DFT results

Within DFT-r2SCAN, orthorhombic WMoCo in Fddd, #70 is found to have an electric field gradient (EFG) Vzz at cobalt nuclei of 1.40 ×10²¹ V/m², a Co-site field-gradient asymmetry parameter of 0.69, an unsigned quadrupole coupling constant (QCC) of Co of 14.2 MHz and a frequency of the uppermost Co NQR line of 2.89 MHz.
Within DFT-r2SCAN, tetragonal HfZrIn₂ in P4/mmm, #123 is found to have an electric field gradient (EFG) Vzz at hafnium nuclei of 14.5 ×10²¹ V/m², a Hf-site field-gradient asymmetry parameter of 0.00, an unsigned quadrupole coupling constant (QCC) of Hf of 1181 MHz, a frequency of the uppermost Hf NQR line of 253 MHz, an electric field gradient (EFG) Vzz at zirconium nuclei of 5.61 ×10²¹ V/m² and a Zr-site field-gradient asymmetry parameter of 0.00.
RbTl2LaI6 in R3 was studied in r2SCAN+rVV10, where its electric field gradient (EFG) Vzz at rubidium nuclei equals 1.91 ×10²¹ V/m², its Rb-site field-gradient asymmetry parameter equals 0.00, its unsigned quadrupole coupling constant (QCC) of Rb equals 6.17 MHz, its frequency of the uppermost Rb NQR line equals 3.09 MHz, its electric field gradient (EFG) Vzz at lanthanum nuclei equals -0.82 ×10²¹ V/m² and its La-site field-gradient asymmetry parameter equals 0.00.
Within DFT-r2SCAN, tetragonal CsBi₄F₁₃ in I4̄, #82 is found to have an electric field gradient (EFG) Vzz at cesium nuclei of -14.3 ×10²¹ V/m², a Cs-site field-gradient asymmetry parameter of 0.00, an unsigned quadrupole coupling constant (QCC) of Cs of 1.19 MHz, a frequency of the uppermost Cs NQR line of 0.255 MHz, an electric field gradient (EFG) Vzz at bismuth nuclei of -34.8 ×10²¹ V/m² and a Bi-site field-gradient asymmetry parameter of 0.32.
orthorhombic BaNi₂Ge₂ in Pnma, #62 was studied in DFT-r2SCAN, where its electric field gradient (EFG) Vzz at barium nuclei equals -11.9 ×10²¹ V/m², its Ba-site field-gradient asymmetry parameter equals 0.98, its unsigned quadrupole coupling constant (QCC) of Ba equals 67.9 MHz, its frequency of the uppermost Ba NQR line equals 39.0 MHz, its electric field gradient (EFG) Vzz at nickel nuclei equals 2.53 ×10²¹ V/m² and its Ni-site field-gradient asymmetry parameter equals 0.87.
orthorhombic Y₂PdPt in Pmn2₁, #31 was studied in DFT-r2SCAN, where its electric field gradient (EFG) Vzz at palladium nuclei equals -7.60 ×10²¹ V/m², its Pd-site field-gradient asymmetry parameter equals 0.30, its unsigned quadrupole coupling constant (QCC) of Pd equals 121 MHz and its frequency of the uppermost Pd NQR line equals 35.8 MHz.
Within r2SCAN+U+rVV10, tetragonal Cs₄VCl₆ in P4/mnc, #128 is found to have an electric field gradient (EFG) Vzz at cesium nuclei of -12.5 ×10²¹ V/m², a Cs-site field-gradient asymmetry parameter of 0.25, an unsigned quadrupole coupling constant (QCC) of Cs of 1.03 MHz, a frequency of the uppermost Cs NQR line of 0.220 MHz, an electric field gradient (EFG) Vzz at vanadium nuclei of -2.10 ×10²¹ V/m² and a V-site field-gradient asymmetry parameter of 0.00.
Within DFT-r2SCAN, Nb14WIr in Cmmm is found to have an electric field gradient (EFG) Vzz at tungsten nuclei of 20.6 ×10²¹ V/m².
Within DFT-r2SCAN, hexagonal Tl in P6₃/mmc, #194 is found to have an electric field gradient (EFG) Vzz at thallium nuclei of -3.82 ×10²¹ V/m² and a Tl-site field-gradient asymmetry parameter of 0.00.
Within DFT-r2SCAN, orthorhombic Ca₄Ta₂O₉ in Pbcn, #60 is found to have an electric field gradient (EFG) Vzz at tantalum nuclei of 14.0 ×10²¹ V/m², a Ta-site field-gradient asymmetry parameter of 0.43, an unsigned quadrupole coupling constant (QCC) of Ta of 1072 MHz and a frequency of the uppermost Ta NQR line of 225 MHz.
Within DFT-r2SCAN, orthorhombic Cu₂CoSiS₄ in Pmn2₁, #31 is found to have an electric field gradient (EFG) Vzz at copper nuclei of -1.79 ×10²¹ V/m², a Cu-site field-gradient asymmetry parameter of 0.57, an unsigned quadrupole coupling constant (QCC) of Cu of 9.52 MHz, a frequency of the uppermost Cu NQR line of 5.01 MHz, an electric field gradient (EFG) Vzz at cobalt nuclei of 2.62 ×10²¹ V/m² and a Co-site field-gradient asymmetry parameter of 0.35.
monoclinic BaLa(BO₃)₂ in C2/c, #15 was studied in DFT-r2SCAN, where its electric field gradient (EFG) Vzz at barium nuclei equals -3.71 ×10²¹ V/m², its Ba-site field-gradient asymmetry parameter equals 0.68, its unsigned quadrupole coupling constant (QCC) of Ba equals 21.2 MHz, its frequency of the uppermost Ba NQR line equals 11.4 MHz, its electric field gradient (EFG) Vzz at lanthanum nuclei equals -8.15 ×10²¹ V/m² and its La-site field-gradient asymmetry parameter equals 0.60.
Within r2SCAN+rVV10, trigonal KCaLaCl₆ in P3̄1c, #163 is found to have an electric field gradient (EFG) Vzz at potassium nuclei of 0.43 ×10²¹ V/m², a K-site field-gradient asymmetry parameter of 0.00, an unsigned quadrupole coupling constant (QCC) of K of 0.628 MHz, a frequency of the uppermost K NQR line of 0.314 MHz, an electric field gradient (EFG) Vzz at calcium nuclei of 0.40 ×10²¹ V/m² and a Ca-site field-gradient asymmetry parameter of 0.00.
rhombohedral CsRb(BH₄)₂ in R3̄m, #166 was studied in DFT-r2SCAN, where its electric field gradient (EFG) Vzz at cesium nuclei equals -2.32 ×10²¹ V/m², its Cs-site field-gradient asymmetry parameter equals 0.00, its unsigned quadrupole coupling constant (QCC) of Cs equals 0.193 MHz, its frequency of the uppermost Cs NQR line equals 0.041 MHz, its electric field gradient (EFG) Vzz at rubidium nuclei equals 2.13 ×10²¹ V/m² and its Rb-site field-gradient asymmetry parameter equals 0.00.
tetragonal YCu₂Zn₂ in P4/nmm, #129 was studied in DFT-r2SCAN, where its electric field gradient (EFG) Vzz at yttrium nuclei equals 4.28 ×10²¹ V/m² and its Y-site field-gradient asymmetry parameter equals 0.00.
Zr3Pt2CuAl3 in P-62m was studied in DFT-r2SCAN, where its electric field gradient (EFG) Vzz at zirconium nuclei equals 6.65 ×10²¹ V/m², its Zr-site field-gradient asymmetry parameter equals 0.90, its unsigned quadrupole coupling constant (QCC) of Zr equals 28.3 MHz, its frequency of the uppermost Zr NQR line equals 7.62 MHz and its Cu-site field-gradient asymmetry parameter equals 0.00.
orthorhombic Cs₂KNpO₅ in Immm, #71 was studied in DFT-r2SCAN, where its electric field gradient (EFG) Vzz at cesium nuclei equals -16.9 ×10²¹ V/m², its Cs-site field-gradient asymmetry parameter equals 0.01, its unsigned quadrupole coupling constant (QCC) of Cs equals 1.40 MHz, its frequency of the uppermost Cs NQR line equals 0.300 MHz, its electric field gradient (EFG) Vzz at potassium nuclei equals 2.69 ×10²¹ V/m² and its K-site field-gradient asymmetry parameter equals 0.05.
rhombohedral Mg₂ZrZn₉ in R3̄m, #166 was studied in DFT-r2SCAN, where its electric field gradient (EFG) Vzz at magnesium nuclei equals -0.17 ×10²¹ V/m², its Mg-site field-gradient asymmetry parameter equals 0.00, its unsigned quadrupole coupling constant (QCC) of Mg equals 0.804 MHz, its frequency of the uppermost Mg NQR line equals 0.241 MHz, its electric field gradient (EFG) Vzz at zirconium nuclei equals 3.18 ×10²¹ V/m² and its Zr-site field-gradient asymmetry parameter equals 0.00.
Within DFT-r2SCAN, Ta2Ru5SnB2 in P4/mbm is found to have an electric field gradient (EFG) Vzz at tantalum nuclei of 14.3 ×10²¹ V/m², a Ta-site field-gradient asymmetry parameter of 0.86, an unsigned quadrupole coupling constant (QCC) of Ta of 1096 MHz, a frequency of the uppermost Ta NQR line of 216 MHz, an electric field gradient (EFG) Vzz at tin nuclei of 8.15 ×10²¹ V/m² and a Sn-site field-gradient asymmetry parameter of 0.00.
tetragonal Ca₂CuZn₃Al₄ in P4̄m2, #115 was studied in DFT-r2SCAN, where its electric field gradient (EFG) Vzz at calcium nuclei equals 0.89 ×10²¹ V/m², its Ca-site field-gradient asymmetry parameter equals 0.38, its unsigned quadrupole coupling constant (QCC) of Ca equals 0.882 MHz, its frequency of the uppermost Ca NQR line equals 0.186 MHz, its electric field gradient (EFG) Vzz at copper nuclei equals -0.77 ×10²¹ V/m² and its Cu-site field-gradient asymmetry parameter equals 0.00.
Within r2SCAN+rVV10, rhombohedral ZnSnAs₂ in R3m, #160 is found to have an electric field gradient (EFG) Vzz at zinc nuclei of 7.18 ×10²¹ V/m², a Zn-site field-gradient asymmetry parameter of 0.00, an unsigned quadrupole coupling constant (QCC) of Zn of 21.2 MHz, a frequency of the uppermost Zn NQR line of 6.35 MHz, an electric field gradient (EFG) Vzz at tin nuclei of -10.3 ×10²¹ V/m² and a Sn-site field-gradient asymmetry parameter of 0.00.
Within r2SCAN+rVV10, orthorhombic PrFe(CN)₆·4H₂O in Cmcm, #63 is found to have an electric field gradient (EFG) Vzz at iron nuclei of 11.1 ×10²¹ V/m² and a Fe-site field-gradient asymmetry parameter of 0.81.
Within r2SCAN+rVV10, triclinic C₈H₁₀BrNO in P1̄, #2 is found to have an electric field gradient (EFG) Vzz at oxygen nuclei of -17.3 ×10²¹ V/m², an O-site field-gradient asymmetry parameter of 0.13, an unsigned quadrupole coupling constant (QCC) of O of 10.7 MHz, a frequency of the uppermost O NQR line of 3.20 MHz, an electric field gradient (EFG) Vzz at nitrogen nuclei of 2.42 ×10²¹ V/m² and a N-site field-gradient asymmetry parameter of 0.08.
Sr4GaSn3 in Pmm2 was studied in DFT-r2SCAN, where its electric field gradient (EFG) Vzz at gallium nuclei equals 2.70 ×10²¹ V/m², its Ga-site field-gradient asymmetry parameter equals 0.17, its unsigned quadrupole coupling constant (QCC) of Ga equals 11.2 MHz and its frequency of the uppermost Ga NQR line equals 5.62 MHz.